an optimally tuned hybrid (PBE-based) predicts that TaBO4 [I41/amd] has an optimally tuned α_SR of 27.0 % and a spread of the WF selected for tuning of 0.98 Å².